[r²SCAN+D3(BJ)] strontium tin oxide in #74: calculated largest energy gap near the Fermi level = 2.656 eV, calculated occupied-unoccupied gap = 2.656 eV [lab value: SrSnO3 (orthorhombic, Pnma): optical gap 3.88 eV (powder, UV-Vis reflectance)]
[PBEsol] NiSbO2 in #20, +3% [100] uniaxial strain (remark: without LO-TO splitting): maximum zone-center phonon frequency (no LO-TO splitting) = 524 cm⁻¹
[r2SCAN] NiPd5As4 in C2/m: average Bader volume of Ni = 11.1 Å^3, average Bader volume of Pd = 16.7 Å^3, average Bader volume of As = 16.7 Å^3
[derived from AMSET without the carriers' screening of phonons (r²SCAN's bands fitted to HSE06's, with spin-orbit coupling), and from the phonons' Boltzmann equation (r²SCAN)] wurtz-stannite Cu2MgSiSe4: maximum p-type thermoelectric figure of merit at 600 K (κL scaled from 300 K) = 0.229
[r2SCAN] CeYPdSe3 in #63: electron effective mass along [100] = 0.89 m0, electron effective mass along the c axis = 5.4 m0, electron mass parallel to the b-axis = 26 m0
[r2SCAN] Ag14AlSn in Amm2: resistivity × MFP, worst axis = 14.9 ×10⁻¹⁶ Ω m²
[r2SCAN] CuGaAl6 in #123: n(Al 3p) per atom summed over filled states = 2.1, occupied Al 3p band centre relative to EF = -4.65 eV
[r²SCAN+rVV10] Sr11InSb9 in #45: In-site Vzz = -5.49 ×10²¹ V/m², asymmetry parameter of the electric field gradient at In = 0.72, magnitude of e²qQ/h at the In site = 102 MHz, highest-frequency In NQR line = 16.3 MHz
[r²SCAN with HSE06 band edges] ZrIr2–AlN(10-10) interface (remark: this method failed its lab check): n-type Schottky barrier = 3.32 eV, p-type Schottky barrier = 2.28 eV
[r²SCAN with HSE06 band edges] SrCu2GeSe4 in #40, germanium antisite on the copper site (remark: further charges may be stable): transition level ε(+/0) measured from the VBM = 1.65 eV, transition level ε(+/0) measured down from the CBM = 0.05 eV
[r2SCAN] LiMg3Hg in #63: bulk modulus K = 45 GPa
[HSE06+D3(BJ)] NbSe2IBr in #2, freestanding sheet, number of layers: 1: electron band mass = 0.81 m0
[PBEsol] Be2Zn3SSe4 in I-4m2, Te substituting for S, 1 in 5: substitution energy = 1.2 eV
[optB86b-vdW] C6H18Cr2N12 in #148: total magnetic moment per atom = 0.2 μB per atom
[PBEsol, with HSE06's band energies] Ga2SiTe in #122, carriers: electrons: acoustic phonon contribution to electron resistivity (to the nearest 5%) = 5 %, electron density-of-states effective mass (HSE06) = 0.85 m0
[r2SCAN] Sc2ZrTiN4 in P2/m: plasma frequency ωp = 5.52 eV, RMS Fermi velocity = 6.70 ×10⁵ m/s, resistivity–mean free path product (ρλ) = 11.3 ×10⁻¹⁶ Ω m², minimum plasma energy ħω_p = 5.26 eV, plasma frequency along the direction where it is highest = 5.78 eV, electrical resistivity times electron mean free path (ρ·λ) for transport along the best axis = 10.5 ×10⁻¹⁶ Ω m²
[r2SCAN] Mg4Au3Sb in #139: mean density of states in a window of roughly ±0.2 eV centred on EF = 0.240 states/eV per atom, VRH shear modulus G = 26.02 GPa, Young's modulus (Voigt–Reuss–Hill average) = 69.91 GPa, elastic modulus C11 = 111.3 GPa, elastic modulus C12 = 53.17 GPa, elastic modulus C13 = 58.08 GPa
[r2SCAN] LaMg2P2 in #164: imaginary part of the interband dielectric function at 3 eV = 7.5, imaginary part of the interband dielectric function at 5 eV = 13
[r²SCAN+rVV10] La6As2Se3S in #12: La-5d N(EF) per eV per La atom = 0.60, La-4f N(EF) per eV per La atom = 0.12, As-4s N(EF) per eV per As atom = 0.002, As-4p N(EF) per eV per As atom = 0.063, Se-4p N(EF) per eV per Se atom = 0.058, S-3p N(EF) per eV per S atom = 0.044
[r2SCAN] crystalline HfWN2 on a-Al2O3, with 2 interfacial O atoms per nm² (remark: a learned potential made the glass; this method failed its lab check): effective metal work function = 4.173 eV
[r2SCAN] CaBi2TcO6 in #14: average Bader volume of Ca = 11.3 Å^3, average Bader volume of Bi = 17.8 Å^3, average Bader volume of Tc = 10.6 Å^3, average Bader volume of O = 13.2 Å^3
[r2SCAN] EuIrIn4 in Pmma: calculated electronic band gap = 0.0 eV
[r²SCAN + SOC] YAlH6 in #166: r2SCAN+SOC band gap = 2.57 eV
[HSE06] Pt3Sn2S2 in #166: ΔHf = -0.5 eV per atom
[r²SCAN+U+rVV10] NiSO3·6H2O in #146: n(O 2p) per atom summed over filled states = 5.0, occupied O 2p band center relative to the valence band maximum = -4.10 eV
[r²SCAN+rVV10] MgMnTa2Se6 in #1 (remark: the magnetic order is undecided): total magnetic moment per atom = 0.2 μB per atom
[r²SCAN + SOC] InGaN2 in #122, free carriers (electrons) (remark: The undoped crystal's own electrons and holes change the coefficient by 10 μV/K or more up to 10¹⁸ per cm³ at 900 K, and the second set's often at heavier doping and lower temperature too. Those values hang on the gap, and on giving electrons and holes the same relaxation time. r2SCAN usually makes a gap too narrow. HSE06 gives these bands a gap of 1.50 eV): S (600 K, doping 1e+18 cm⁻³) = -284 μV K⁻¹, S (600 K, doping 1e+19 cm⁻³) = -120 μV K⁻¹
[r2SCAN] Ba4Ni in #43: calculated electronic band gap = 0.0 eV
[r2SCAN] La4CoIn3 in P4/mmm: total magnetic moment per atom = 0.1 μB per atom
[r²SCAN+rVV10] amorphous Sn58In42 oxide (remark: a learned potential made the glass): mass density = 6.627 g cm⁻³, E = 116.690 GPa, ⟨CN_cation⟩ = 5.757, average bond length = 2.103 angstrom, per-atom formation energy = -1.757 eV per atom
[r²SCAN+rVV10 shifted to the HSE06 gap] C7H10O5 in #1: long-wavelength index of refraction = 1.58, clamped-ion dielectric permittivity ε(∞) = 2.49, real part of the complex refractive index at 589 nm = 1.59, Δn(λ → ∞) = 0.070, birefringence at 589 nm = 0.074, constringence = 73
[r²SCAN+U] AmV(PO4)2 in #12: energy separation to the next valence band of the same spin = 0.02 eV